Calculated properties

crystal & symmetry & case & method & result \\
\hline
corundum-type indium oxide & R-3c & interstitial hydrogen atom, in the growth that favours it most & r2SCAN with HSE06 band edges & defect formation energy E^f for a mid-gap Fermi level -0.45 eV \\
RbNaMgO2 & C2/c & - & GW (G₀W₀@HSE06) & calculated energy gap 5.46 eV \\